## HfPbGe2O8 (C2/m)
DFT-r2SCAN results
average distance from the Pb site to its 6 nearest neighbors: 2.149 angstrom